Simulation summary

With PBEsol+DMFT, we obtain for the (0001) facet of Ru-Ir-Co compound RuIr2Co2 [R-3m, #166] (slab thickness = 10.5 Å) a Sommerfeld coefficient γ of 47.005 mJ/(mol K²).